crystal, symmetry, functional, result
Ag4AuSn, C2, PET-MAD-S 1.6 (machine-learned potential), lowest zone-centre optic mode frequency (negative when imaginary) 55.89 1/cm
CsRbCa2Sb2, P4mm, BLYP, lowest zone-centre optic mode frequency (negative when imaginary) 38.50 1/cm; average electronic part of the relative permittivity 6.059; static refractive index n(0) averaged over directions 2.462; signed birefringence (n_ε − n_ω) -0.168